Crystal, Symmetry, Method, Remark, Result
Mg3SeS2, Cc, "a photodiode's simulation (drift-diffusion, with HSE06's gap and AMSET on r²SCAN's bands)", -, photodiode 3 dB bandwidth 20.17 GHz; efficiency-bandwidth product 20.17 GHz; saturation photocurrent density 1330.9 A/cm²; quantum efficiency under 213 nm illumination 100 %
theta-aluminum(III) oxide, -, "a photodiode's simulation (drift-diffusion, with HSE06's gap and AMSET on r²SCAN's bands)", "for evenly absorbed light, since the calculation absorbs none", photodiode 3 dB bandwidth 1.95 GHz; saturation photocurrent density 418.8 A/cm²